Calculated properties

With PBEsol+DMFT, we obtain for the (10-10) surface of Ga3RhY3Si2 (space group #189) (5.9 Å film) a coefficient of the T-linear term in the electronic heat capacity of 12.096 mJ/(mol K²).